DFT results

[r²SCAN+rVV10] BaZnGeSe4 (Ama2, orthorhombic), (1 0 0)-oriented surface, terminated by a half-occupied layer of Ba, with Se beneath: Δz of surface Ba (positive away from the slab center) = -0.53 Å
[r²SCAN+rVV10] Sn5Se4 (P21/c, monoclinic), (0 0 1)-oriented surface, Sn-terminated, with Se beneath: Δz of surface Sn (positive away from the slab center) = -1.03 Å
[r²SCAN+U] SrCo2(PO4)2 (P-1, triclinic), (0 1 0)-oriented surface, O-terminated, with Co beneath: Δz of surface O (positive away from the slab center) = -0.10 Å
[r²SCAN+rVV10] Sn2Se3 (tin sesquiselenide) (Pnma, orthorhombic), (0 0 1)-oriented surface, Se-terminated, with Sn beneath: Δz of surface Se (positive away from the slab center) = 0.01 Å
[r2SCAN] LaPtGa2Al4 (P4/mmm), (102) surface, ending in Al over Ga: Δz of surface Al (positive away from the slab center) = -0.34 Å
[r2SCAN] Ba3Pt4Al4 (Cmcm, orthorhombic), (0 0 1)-oriented surface, terminated by a half-occupied layer of Ba, with Pt beneath: Δz of surface Ba (positive away from the slab center) = -0.19 Å
[r2SCAN] ScNiSi3 (Cmmm, orthorhombic), (0 1 0)-oriented surface, terminated by 2 Si, with Ni beneath: Δz of surface Si (positive away from the slab center) = 0.18 Å
[r2SCAN] Ru5Al4Ge (P4/mmm, tetragonal), (1 0 1)-oriented surface, RuAl-terminated, with RuAl and RuGe beneath: Δz of surface Al (positive away from the slab center) = -0.18 Å, Δz of surface Ru (positive away from the slab center) = -0.26 Å
[r2SCAN] ScMgGa2 (P4/mmm, tetragonal), (0 0 1)-oriented surface, terminated by a half-occupied layer of ScMg, with 2 Ga beneath: Δz of surface Sc (positive away from the slab center) = -0.51 Å, Δz of surface Mg (positive away from the slab center) = -0.64 Å
[r2SCAN] CuFe2InSe4 (I-42m, tetragonal), (0 0 1)-oriented surface, terminated by a half-occupied layer of Fe, with 2 Se beneath: Δz of surface Fe (positive away from the slab center) = -2.52 Å
[r2SCAN] V3Cr3Ga2 (R32), (01-12) surface, ending in half a plane of Ga over VCr: Δz of surface Ga (positive away from the slab center) = -0.10 Å
[r2SCAN] SrZn5 (P6/mmm, hexagonal), (10-10)-oriented surface, terminated by a half-occupied layer of SrZn, with Zn beneath: Δz of surface Sr (positive away from the slab center) = -0.07 Å, Δz of surface Zn (positive away from the slab center) = -0.27 Å
[r2SCAN] LaZnSbO (P4/nmm, tetragonal), (1 0 1)-oriented surface, Sb-terminated, with ZnO beneath: Δz of surface Sb (positive away from the slab center) = 0.20 Å
[r2SCAN] monazite lanthanum phosphate, (0 0 1)-oriented surface, terminated by a half-occupied layer of O, with La beneath: Δz of surface O (positive away from the slab center) = 0.65 Å
[r²SCAN+rVV10] Ba2TiS4 (Pnma, orthorhombic), (1 0 0)-oriented surface, Ba-terminated, with 2 S, S, Ti and BaS beneath: Δz of surface Ba (positive away from the slab center) = -0.22 Å
[r2SCAN] AgZnScF6 (P-31c, trigonal), (10-10)-oriented surface, terminated by Zn (out of ZnSc), with a half-occupied layer of F, a half-occupied layer of F, Sc (out of ZnSc) and Ag2F4 beneath: Δz of surface Zn (positive away from the slab center) = -0.36 Å